| Compound | Space group | Theory | Volume of the conventional unit cell (Z = 2) [Å³] |
|---|---|---|---|
| monoclinic Sb3O4Cl | No. 13 | r2SCAN | 293.4 |